DFT results

| Crystal | Symmetry | Case | Functional | Remark | Result |
|---|---|---|---|---|---|
| copper chromium disulfide | R3m, #160 | neutral Cr self-interstitial, supercell size: 28 atoms | DFT (r2SCAN) | - | total spin moment per cell 25 Bohr magnetons; highest spin magnetic moment among all atomic sites 3.495 Bohr magnetons |
| WO3 | P21/c | electrons | HSE06+SOC | - | S (300 K, doping 1e+18 cm⁻³) -566 μV K⁻¹; S (300 K, doping 1e+19 cm⁻³) -369 μV K⁻¹; S (300 K, doping 1e+20 cm⁻³) -182 μV K⁻¹; S (300 K, doping 1e+21 cm⁻³) -35 μV K⁻¹ |
| Mg2CaEuBa2 | I4/mmm, #139 | - | HISS | not the ground state | V/N 44.6 Å^3/atom |
| VCuO3 | Cm, #8 | - | DFT (PBEsol) | without LO-TO splitting | ω_max(Γ) 954 1/cm |